Calculated properties

formula; method; unit-cell volume (12 atoms) [Å³]
C14 zirconium dialuminide; r2SCAN0; 209.4